Computed values

We ran r²SCAN on PbRh3 [Fmmm, #69] and found that its conventional cell volume (16 atoms) is 252.5 Å³.